At the r2SCAN level, LiZrRhSi in F-43m shows a cell volume (Z = 4) of 235.2 Å³.
At the PET-MAD-S 1.6 (machine-learned potential) level, LaSi2Al2 in I4/mmm shows a unit cell volume of 190.2 Å³ and a number of formula units Z of 2.
At the MEAM (force field) level, CoCu in C2/m shows a conventional cell volume (Z = 6) of 139.7 Å³.
According to LDA, corundum-type In2O3 in R-3c has a conventional cell volume (hexagonal axes) of 376.9 Å³ and a number of atoms in the cell of 30.
At the r2SCAN level, Li4Ta3NbO12 in Im-3m shows a conventional cell volume of 485.9 Å³, a number of atoms in the cell of 40 and a volume per atom of 12.15 Å³.
At the PBE level, Ta3NbC4 in P4/mmm shows a unit-cell volume of 89.75 Å³, a number of atoms in the cell of 8 and a volume per atom of 11.22 Å³.
At the r2SCAN level, ScBC in Immm shows a unit cell volume of 108.1 Å³, a number of formula units Z of 4 and a volume per atom of 9.010 Å³.
At the PBEsol level, VCu3 in I4/mmm shows a unit cell volume (Z = 2) of 94.36 Å³ and a volume per atom of 11.79 Å³.
According to SevenNet-l3i5 (machine-learned potential), CuIrNiAl in R3m has a cell volume V (hexagonal axes) of 302.7 Å³ and a number of formula units Z of 6.
According to r2SCAN, ZrRhPdCu in Pmmm has a conventional cell volume of 60.24 Å³ and a number of atoms in the cell of 4.
At the r2SCAN level, Cu3TaTe4 in P-43m shows a volume of the conventional unit cell (8 atoms) of 211.9 Å³.
At the PBEsol level, NiSbO2 in C2221 shows a unit cell volume (16 atoms) of 212.8 Å³.
According to LDA, Sr2AsI in R-3m has a conventional cell volume (hexagonal axes, Z = 3) of 397.6 Å³.
According to r²SCAN+rVV10, La4Cu2O in I4/mmm has a unit cell volume (Z = 2) of 352.2 Å³.
According to r2SCAN, MgMnGe in P4/nmm has a unit cell volume of 105.2 Å³ and a number of atoms in the cell of 6.
According to MACE-MPA-0 (machine-learned potential), LiK3S2 in P-4m2 has a conventional cell volume of 179.3 Å³ and a number of formula units Z of 1.
At the PBE level, YZr2Ni3Al3 in Cm shows a conventional cell volume of 603.3 Å³ and a number of atoms in the cell of 36.
According to r2SCAN, RuAl2 in I4/mmm has a cell volume of 82.32 Å³ and a number of atoms in the cell of 6.
According to MACE-MPA-0 (machine-learned potential), NiCu4 in C2/m has a unit-cell volume of 117.6 Å³, a number of atoms in the cell of 10 and a volume per atom of 11.76 Å³.
At the MACE-MPA-0 (machine-learned potential) level, Cs2Hg3Zr2S8 in P-1 shows a cell volume of 491.5 Å³ and a number of atoms in the cell of 15.
According to r2SCAN, Sr2MnGe2OS6 in P-421m has a unit-cell volume of 565.9 Å³, a number of formula units Z of 2 and a volume per atom of 23.58 Å³.
At the PBEsol level, zincblende SiGe in F-43m shows a volume of the conventional unit cell of 169.9 Å³, a number of formula units Z of 4 and a volume per atom of 21.24 Å³.
According to r2SCAN, omega-Fe has a volume of the conventional unit cell of 36.87 Å³, a number of atoms in the cell of 3 and a volume per atom of 12.29 Å³.
At the PET-OMAD-S (machine-learned potential) level, ZnTe in P63mc shows a unit-cell volume of 336.1 Å³, a number of formula units Z of 6 and a volume per atom of 28.01 Å³.